ReFeP in Pnma | r2SCAN | EFG tensor eigenvalue Vzz for Re: -25.6 ×10²¹ V/m² | quadrupole asymmetry parameter for rhenium: 0.52 | absolute value of the nuclear quadrupole coupling constant of rhenium: 1201 MHz | maximum rhenium nuclear quadrupole resonance (NQR) frequency: 344 MHz | EFG tensor eigenvalue Vzz for Fe: -1.71 ×10²¹ V/m² | quadrupole asymmetry parameter for iron: 0.91
Rb₃In₂I₅ in C2/m | r2SCAN+rVV10 | EFG tensor eigenvalue Vzz for In: 0.66 ×10²¹ V/m² | quadrupole asymmetry parameter for indium: 0.70 | absolute value of the nuclear quadrupole coupling constant of indium: 12.2 MHz | maximum indium nuclear quadrupole resonance (NQR) frequency: 1.95 MHz
NaSr₂NpO₆ in P2₁/c | r2SCAN | EFG tensor eigenvalue Vzz for Na: -0.30 ×10²¹ V/m² | quadrupole asymmetry parameter for sodium: 0.45 | absolute value of the nuclear quadrupole coupling constant of sodium: 0.760 MHz | maximum sodium nuclear quadrupole resonance (NQR) frequency: 0.393 MHz | EFG tensor eigenvalue Vzz for Sr: -4.83 ×10²¹ V/m² | quadrupole asymmetry parameter for strontium: 0.57
C₁₄H₁₀Cl₂Fe₂O₄Si in C2/c | r2SCAN+rVV10 | EFG tensor eigenvalue Vzz for Fe: 8.41 ×10²¹ V/m² | quadrupole asymmetry parameter for iron: 0.46 | EFG tensor eigenvalue Vzz for Si: -6.23 ×10²¹ V/m² | quadrupole asymmetry parameter for silicon: 0.72 | EFG tensor eigenvalue Vzz for Cl: 17.5 ×10²¹ V/m² | quadrupole asymmetry parameter for chlorine: 0.09
SmMgIn in P-62m | r2SCAN | EFG tensor eigenvalue Vzz for Mg: -0.27 ×10²¹ V/m² | quadrupole asymmetry parameter for magnesium: 0.83 | absolute value of the nuclear quadrupole coupling constant of magnesium: 1.28 MHz | maximum magnesium nuclear quadrupole resonance (NQR) frequency: 0.348 MHz
PbCrPaO₆ in P312 | r2SCAN | EFG tensor eigenvalue Vzz for Pb: 11.1 ×10²¹ V/m² | quadrupole asymmetry parameter for lead: 0.01 | EFG tensor eigenvalue Vzz for Cr: -0.02 ×10²¹ V/m² | quadrupole asymmetry parameter for chromium: 0.05 | absolute value of the nuclear quadrupole coupling constant of chromium: 0.071 MHz | maximum chromium nuclear quadrupole resonance (NQR) frequency: 0.036 MHz
Ag3CrS4 in Pmn21 | r2SCAN | EFG tensor eigenvalue Vzz for Cr: -0.33 ×10²¹ V/m² | quadrupole asymmetry parameter for chromium: 0.57 | absolute value of the nuclear quadrupole coupling constant of chromium: 1.21 MHz | maximum chromium nuclear quadrupole resonance (NQR) frequency: 0.638 MHz
MnIn₂F₅ in Pbcn | r2SCAN+U | EFG tensor eigenvalue Vzz for Mn: -0.42 ×10²¹ V/m² | quadrupole asymmetry parameter for manganese: 0.17 | absolute value of the nuclear quadrupole coupling constant of manganese: 3.35 MHz | maximum manganese nuclear quadrupole resonance (NQR) frequency: 1.00 MHz | EFG tensor eigenvalue Vzz for In: -12.4 ×10²¹ V/m² | quadrupole asymmetry parameter for indium: 0.44